At the PBEsol level, Co₆SiSb (P4/mmm) (-1.5% uniaxial strain along [001]) shows an average Poisson strain of 0.591 %.
At the r2SCAN level, Zn₄InGaO₇ (P6₃/mmc) (+3% uniaxial strain along [1-100]) shows an average Poisson strain of -1.033 %.
At the r2SCAN level, tetragonal WO3 (P4/ncc) (-3% uniaxial strain along [110]) shows an average Poisson strain of -0.082 %.